DFT results

sodium gold selenide (NaAuSe$_2$) (P4/mbm, tetragonal) / HSEsol / total spin moment 0.00 μB/formula unit
CuCoF5 (Immm) / r2SCAN+U / total spin moment 0.00 μB/formula unit
sodium carbide (NaC$_6$) (Pmmm, orthorhombic) / r2SCAN / total spin moment 0.00 μB/formula unit
CrMn4Ru (C2) / r2SCAN / total spin moment 0.00 μB/formula unit